Simulation summary

According to DFT-r2SCAN, Sr₃Ca₃Ru₄O₁₄ (P1, No. 1) has a volume of 12.6 Å³/atom.